Simulation summary

With r²SCAN+U, we obtain for Fr2RbCeCl6 (Fm-3m) an average Bader charge of Fr of 0.92 e, an average Bader charge of Rb of 0.85 e, an average Bader charge of Ce of 2.08 e and an average Bader charge of Cl of -0.79 e. Calculations on ScHf₄In (Cmmm, No. 65) with r²SCAN yield an average Bader charge of Sc of 1.33 e, an average Bader charge of Hf of 0.15 e and an average Bader charge of In of -1.70 e. Calculations on LaAg₂Si₂ (I4/mmm, No. 139) with r²SCAN yield an average Bader charge of La of 1.56 e, an average Bader charge of Ag of -0.35 e and an average Bader charge of Si of -0.43 e. With r²SCAN, we obtain for TlLuSiS₄ (P2₁2₁2₁, No. 19) an average Bader charge of Tl of 0.72 e, an average Bader charge of Lu of 2.02 e, an average Bader charge of Si of 2.71 e and an average Bader charge of S of -1.36 e. With r²SCAN+rVV10, we obtain for IrSbSe₄ (C2/m, No. 12) an average Bader charge of Ir of 0.30 e, an average Bader charge of Sb of 1.18 e and an average Bader charge of Se of -0.37 e. With r²SCAN+rVV10, we obtain for LiTlPaCl₆ (P3̄1c, No. 163) an average Bader charge of Li of 0.92 e, an average Bader charge of Tl of 0.80 e, an average Bader charge of Pa of 2.50 e and an average Bader charge of Cl of -0.70 e. With r²SCAN+rVV10, we obtain for C₁₂H₁₂Cl₄CuN₂ (P1̄, No. 2) an average Bader charge of N of -1.37 e, an average Bader charge of H of 0.20 e, an average Bader charge of Cu of 0.96 e, an average Bader charge of C of 0.16 e and an average Bader charge of Cl of -0.65 e. With r²SCAN+rVV10, we obtain for C₁₄H₁₀F₃NO (P1̄, No. 2) an average Bader charge of C of 0.24 e, an average Bader charge of H of 0.12 e, an average Bader charge of O of -1.24 e, an average Bader charge of N of -1.32 e and an average Bader charge of F of -0.68 e.